Q: What does GGA-PBE give for ScMn2Si2 [Pbcm] (remark: other calculations of this phase find no net moment)?
A: The net magnetic moment per formula unit is 2.96 μB.

Q: What does r2SCAN meta-GGA give for Rb2WBr6 [I4/mmm]?
A: The net magnetic moment per formula unit is 0.00 μB.

Q: What does r2SCAN meta-GGA give for Zr4CdAl3C5Bi2 [P-6m2]?
A: The net magnetic moment per formula unit is 0.00 μB.

Task: estimate the r2SCAN+U result for Sr16V12O39 [P-1].
Answer: net magnetic moment per formula unit 0.00 μB